{"compound": "potassium hexachlorostannate (111) [Fm-3m]/molybdenum ditelluride (0001) [P6_3/mmc] interface", "method": "r2SCAN+rVV10", "interface separation energy [J/m²]": 0.245, "shortest film–substrate distance [Å]": 3.80, "interface dipole potential [eV]": -0.0460}
{"compound": "nickel(111) on a tin dioxide (110) (rutile structure) substrate", "method": "r2SCAN+rVV10", "remark": "this method failed a lab check: a work of adhesion's change between two substrates", "work of interfacial separation per unit area [J/m²]": 1.86, "min(W_sep, 2γ_metal) [J/m²]": 1.86, "Young's contact angle [deg]": 104}
{"compound": "palladium diantimonide (111) [Pa-3]/ruthenium(0001) [P6_3/mmc] interface", "method": "r2SCAN+rVV10", "interface separation energy [J/m²]": 2.89, "shortest film–substrate distance [Å]": 2.68, "contact potential difference Φ(PdSb2) − Φ(Ru) [eV]": -0.566}
{"compound": "ZrNi3(10-10) [P6_3/mmc]/PtSn(10-10) [P6_3/mmc] interface", "method": "r2SCAN+rVV10", "interface separation energy [J/m²]": 3.50, "shortest film–substrate distance [Å]": 2.59, "contact potential difference Φ(ZrNi3) − Φ(PtSn) [eV]": -0.59}
{"compound": "strontium telluride (100) [Fm-3m]/copper indium sulfide (110) [I-42d] interface", "method": "r2SCAN+rVV10", "interface separation energy [J/m²]": 0.48, "shortest film–substrate distance [Å]": 2.77, "interface dipole potential [eV]": -1.44}
{"compound": "molybdenum monocarbide (10-11) [P-6m2]/TiGa3(001) [I4/mmm] interface", "method": "r2SCAN+rVV10", "interface separation energy [J/m²]": 4.04, "shortest film–substrate distance [Å]": 2.18, "contact potential difference Φ(MoC) − Φ(TiGa3) [eV]": -0.33}
{"compound": "I4/mmm Bi2O2Te(112) on P21/c Bi2O3(010)", "method": "r2SCAN+rVV10", "interface separation energy [J/m²]": 0.67, "shortest film–substrate distance [Å]": 2.21}
{"compound": "hafnium triselenide (001) [P2_1/m]/silicon diselenide (110) [Ibam] interface", "method": "r2SCAN+rVV10", "interface separation energy [J/m²]": 0.19, "shortest film–substrate distance [Å]": 3.46, "interface dipole potential [eV]": 0.01}
{"compound": "scandium(III) telluride (001) [Fddd]/copper(I) iodide (11-20) [P6_3mc] interface", "method": "r2SCAN+rVV10", "interface separation energy [J/m²]": 0.32, "shortest film–substrate distance [Å]": 2.53, "interface dipole potential [eV]": 0.30}
{"compound": "sodium lutetium sulfide (10-11) [R-3m]/sodium bifluoride (11-20) [R-3m] interface, coincidence cell 3", "method": "r2SCAN+rVV10", "interface separation energy [J/m²]": 0.730, "shortest film–substrate distance [Å]": 2.12, "interface dipole potential [eV]": 0.948}
{"compound": "scandium aluminate (001) [Pnma]/indium arsenide (110) [F-43m] interface", "method": "r2SCAN+rVV10", "interface separation energy [J/m²]": 0.75, "shortest film–substrate distance [Å]": 2.15, "interface dipole potential [eV]": -0.32}
{"compound": "bismuth(0001) on a rhodium silicide (001) (FeSi structure) substrate", "method": "r2SCAN+rVV10", "work of interfacial separation per unit area [J/m²]": 0.94, "min(W_sep, 2γ_metal) [J/m²]": 0.62, "Young's contact angle [deg]": 0, "equilibrium interface separation d_eq [Å]": 2.49}
{"compound": "LiZn(111) [Fd-3m]/zinc sulfide (110) [F-43m] interface", "method": "r2SCAN+rVV10", "remark": "this method failed a lab check: work of separation", "interface separation energy [J/m²]": 0.95}
{"compound": "osmium(0001) on an yttrium fluoride (001) (β-YF3 structure) substrate", "method": "r2SCAN+rVV10", "remark": "this method failed a lab check: a work of adhesion's change between two substrates", "work of interfacial separation per unit area [J/m²]": 0.73, "min(W_sep, 2γ_metal) [J/m²]": 0.73, "Young's contact angle [deg]": 143}
{"compound": "lead zirconate (011) [Pbam]/Sr3P4(010) [Fdd2] interface", "method": "r2SCAN+rVV10", "interface separation energy [J/m²]": 1.23, "shortest film–substrate distance [Å]": 2.43, "interface dipole potential [eV]": 0.588}
{"compound": "platinum(100) [Fm-3m]/Hf3Ge(100) [P4_2/n] interface", "method": "r2SCAN+rVV10", "interface separation energy [J/m²]": 5.79, "shortest film–substrate distance [Å]": 2.50, "contact potential difference Φ(Pt) − Φ(Hf3Ge) [eV]": 2.16}
{"compound": "ruthenium(0001) [P6_3/mmc]/Nb2Se3(10-1) [P2_1/m] interface", "method": "r2SCAN+rVV10", "interface separation energy [J/m²]": 1.90, "shortest film–substrate distance [Å]": 2.43, "contact potential difference Φ(Ru) − Φ(Nb2Se3) [eV]": 0.28}
{"compound": "TiAlN2(001) [P4/mmm] [rock salt (100)]/zirconium monotelluride (10-10) [P-6m2] interface", "method": "r2SCAN+rVV10", "interface separation energy [J/m²]": 1.11, "shortest film–substrate distance [Å]": 2.94, "contact potential difference Φ(TiAlN2) − Φ(ZrTe) [eV]": -2.74}
{"compound": "Fm-3m Ar(110) on Pnma GdAlO3(100)", "method": "r2SCAN+rVV10", "interface separation energy [J/m²]": 0.22, "shortest film–substrate distance [Å]": 3.12, "interface dipole potential [eV]": -0.56}
{"compound": "Pnma PdSi(111) on I-4 Ni3P(101)", "method": "r2SCAN+rVV10", "interface separation energy [J/m²]": 3.36, "shortest film–substrate distance [Å]": 2.18, "contact potential difference Φ(PdSi) − Φ(Ni3P) [eV]": -0.14}
{"compound": "P-43m Cu3VSe4(110) on P-4m2 CdZnTe2(100) [zincblende (110)]", "method": "r2SCAN+rVV10", "interface separation energy [J/m²]": 0.51, "shortest film–substrate distance [Å]": 2.47, "interface dipole potential [eV]": 0.58}
{"compound": "CdZnTe2(100) [P-4m2] [zincblende (110)]/lead metaantimonate (10-11) [P-31m] interface", "method": "r2SCAN+rVV10", "interface separation energy [J/m²]": 0.466, "shortest film–substrate distance [Å]": 2.19, "interface dipole potential [eV]": -0.206}
{"compound": "copper scandium oxide (10-10) [P6_3/mmc]/Al4SiC4(10-10) [P6_3mc] interface", "method": "r2SCAN+rVV10", "interface separation energy [J/m²]": 1.83, "shortest film–substrate distance [Å]": 1.78, "interface dipole potential [eV]": -0.902}
{"compound": "silver(100) [Fm-3m]/Ba2ZnN2(001) [I4/mmm] interface", "method": "r2SCAN+rVV10", "remark": "this method failed a lab check: work of separation", "interface separation energy [J/m²]": 0.841}